Computed values

Crystal; Space group; Theory; Remark; Result
CsCl-type RuSi; -; DFT (r2SCAN); -; total spin moment 0.00 μB per formula unit
FeCo4Ni4; I4/mmm, no. 139; rev-vdW-DF2; -; net magnetisation per formula unit 11.51 μ_B
Gd3GaO; Pm-3m, no. 221; DFT (r2SCAN); -; magnetic moment 0.00 μB/formula unit
Ni2Fe; P2/m; DFT (r2SCAN); -; total magnetic moment 4.25 μB per formula unit
K3V3O8; P-3m1, no. 164; r2SCAN+rVV10; -; total spin moment per formula unit 0.00 μB
V3Mo2O12; Pbcn, no. 60; DFT (r2SCAN); -; total magnetic moment 3.00 μB per formula unit
RbLaMo2O8; P4/nnc, no. 126; hybrid DFT (HSE06); -; total spin moment 0.00 μB per formula unit
V2Mn3Co; P4/mmm; DFT (r2SCAN); -; magnetic moment 5.13 μB per formula unit
Ti3B5C; P-62m; DFT-PBE; -; magnetic moment per formula unit 0.00 μB
TiHf2NbO8; Cmm2; DFT-PBEsol; another spin order may be lower; total spin moment 0.99 μB per formula unit
Cs2TeCl; C2/m, no. 12; r2SCAN+rVV10; -; net moment 0.00 μB/formula unit
MnSiTeO6; P312; r2SCAN+U; -; magnetic moment per formula unit 0.00 μB
RbTiWO5F; Ima2; DFT (r2SCAN); -; total magnetic moment 0.00 μB per formula unit
BePdF6; P1; r2SCAN+rVV10; -; magnetic moment per formula unit 0.00 μB
La2TbAg; Imm2; DFT-PBEsol; not the ground state; net magnetisation per formula unit 6.17 μ_B
RaZnCl2F2; Cmc21, no. 36; DFT (r2SCAN); -; magnetic moment per formula unit 0.00 μB